Simulation summary

## BaCaZnBiAs (Cmc21)
HISS results
unit cell volume (Z = 4): 604.2 Å³

## C10H8Br2Cl2P2Pt (P-1)
rVV10 results
unit cell volume (Z = 1): 344.1 Å³

## TaW4Cr (P4/mmm, tetragonal)
r²SCAN results
unit cell volume: 93.00 Å³
number of atoms in the cell: 6

## BaCdSe2O8 (P-1, triclinic)
r²SCAN results
unit cell volume: 176.4 Å³
number of atoms in the cell: 12

## ZrSc7As4 (I-42m, tetragonal)
r²SCAN results
unit cell volume (Z = 2): 477.8 Å³

## ordered Cd0.5Hg0.5Se (R3m, rhombohedral)
PBEsol results
unit cell volume (hexagonal axes): 343.0 Å³
number of atoms in the cell: 12

## Na2Li2HfO4 (C2/m)
r²SCAN results
unit cell volume (Z = 2): 212.3 Å³

## NaBiMgSe3 (P21/m)
r²SCAN+rVV10 results
unit cell volume: 290.0 Å³
number of atoms in the cell: 12

## BaSbBiO6 (P312, trigonal)
r²SCAN results
unit cell volume (9 atoms): 149.9 Å³

## ordered Ga0.25Al0.75As (P-4m2, tetragonal)
PET-OMat-S (machine-learned potential) results
unit cell volume: 188.9 Å³
number of atoms in the cell: 8

## Bi4As2Te3 (P-3m1, trigonal)
r²SCAN+D3(BJ) results
unit cell volume (9 atoms): 280.7 Å³

## Bi3TeS6 (P2_1/m, monoclinic)
LDA results
unit cell volume: 502.0 Å³
number of atoms in the cell: 20